Simulation summary

According to DFT (r2SCAN), Ir2 Sn3 (P6_3/mmc, no. 194) has an average volume per atom of 20.6 Å^3/atom.